{"formula": "Zr2SiGe", "sg": "Pmn21", "xc": "PET-MAD-S 1.6 (machine-learned potential)", "volume of the unit cell (8 atoms) [Å³]": 146.0}
{"formula": "zinc-blende MnN", "sg": "F-43m", "xc": "PBEsol", "volume of the unit cell [Å³]": 74.42, "number of atoms in the cell": 8}